Calculated properties

Task: estimate the PET-MAD-S 1.6 (machine-learned potential) result for trigonal CsTlHfF₆ (cesium thallium hafnium fluoride) (P3m1).
Answer: cell volume 165.4 Å³, number of atoms in the cell 9 and volume per atom 18.38 Å³

Task: estimate the r2SCAN+rVV10 result for Pd2TlTe (Pmma).
Answer: cell volume 170.1 Å³ and number of atoms in the cell 8

Task: estimate the DFT (PBEsol) result for rhombohedral Be₂Zn₃S₃Te₂ (R3m).
Answer: cell volume (hexagonal axes, Z = 3) 614.1 Å³

Task: estimate the HSE06 hybrid DFT result for TiFeO3 (Amm2).
Answer: cell volume (Z = 2) 117.6 Å³

Task: estimate the DFT (PBEsol) result for Zr2Au4Cd3 (P-3m1).
Answer: cell volume 169.5 Å³ and number of formula units Z 1

Q: What does r2SCAN+D4 give for hexagonal AuCuGa₂O₄ (gold copper gallium oxide) (P6̄m2)?
A: The cell volume (8 atoms) is 91.43 Å³ and the volume per atom is 11.43 Å³.

Task: estimate the r2SCAN+U result for orthorhombic Mn₂CrNpO₈ (manganese chromium neptunium oxide) (Cmm2).
Answer: cell volume (24 atoms) 263.3 Å³ and volume per atom 10.97 Å³

Task: estimate the r2SCAN meta-GGA result for CSi7 (I-42m).
Answer: cell volume 274.1 Å³ and number of formula units Z 2

Q: What does r2SCAN meta-GGA give for monoclinic intermetallic Ba₂Ag₂Sn (C2/c)?
A: The cell volume (Z = 4) is 618.6 Å³.

Task: estimate the PET-OMat-S (machine-learned potential) result for tetragonal PbSnSeTe (P4/mmm).
Answer: cell volume (Z = 1) 127.4 Å³ and volume per atom 31.85 Å³

Task: estimate the HSE06 hybrid DFT result for orthorhombic Ba₂La₂O₅ (barium lanthanum oxide) (Pnma).
Answer: cell volume (Z = 4) 744.8 Å³

Task: estimate the r2SCAN+rVV10 result for monoclinic Hf₃Zr₂S₂Se₈ (Cm).
Answer: cell volume 746.4 Å³ and number of formula units Z 2

Q: What does r2SCAN+rVV10 give for tetragonal Cs₂AgSnCl₆ (cesium silver tin chloride) (I4/mmm)?
A: The cell volume (20 atoms) is 580.0 Å³.

Q: What does HSE06 hybrid DFT give for trigonal BaCa₂MgSnSiO₈ (P3)?
A: The cell volume (Z = 1) is 189.3 Å³.

Q: What does TM give for cubic intermetallic ScNi₂Cd (Fm3̄m)?
A: The cell volume is 236.5 Å³, the number of formula units Z is 4 and the volume per atom is 14.78 Å³.

Q: What does r2SCAN meta-GGA give for cubic In₄BiN₃ (indium bismuth nitride) (P4̄3m)?
A: The cell volume is 160.7 Å³ and the number of formula units Z is 1.

Q: What does r2SCAN meta-GGA give for trigonal SrSbAsO₆ (P3̄1c)?
A: The cell volume is 243.5 Å³ and the number of formula units Z is 2.

Q: What does Stillinger-Weber (force field) give for Zn3STe2 (I-4m2)?
A: The cell volume is 305.9 Å³, the number of atoms in the cell is 12 and the volume per atom is 25.49 Å³.

Task: estimate the r2SCANh result for orthorhombic CsTlSiCl₅Br (Imm2).
Answer: cell volume (18 atoms) 513.7 Å³ and volume per atom 28.54 Å³

Task: estimate the r2SCAN meta-GGA result for monoclinic Cu₃AsSe₃S (Cm).
Answer: cell volume (16 atoms) 328.2 Å³ and volume per atom 20.51 Å³

Task: estimate the SevenNet-0+D3(BJ) (machine-learned potential) result for KNa4AuSb2 (R-3m).
Answer: cell volume (hexagonal axes) 661.1 Å³, number of formula units Z 3 and volume per atom 27.55 Å³

Task: estimate the r2SCAN+rVV10 result for trigonal SrLaNi₂Sb₂ (strontium lanthanum nickel antimonide) (P3̄m1).
Answer: cell volume 145.6 Å³ and number of formula units Z 1

Q: What does r2SCAN meta-GGA give for CsCl-type TmCd (Pm3̄m)?
A: The cell volume (2 atoms) is 51.82 Å³ and the volume per atom is 25.91 Å³.

Task: estimate the HSE06 hybrid DFT result for tetragonal intermetallic Rh₃Ni₃Cu₂Al₈ (P4/mmm).
Answer: cell volume (16 atoms) 202.4 Å³ and volume per atom 12.65 Å³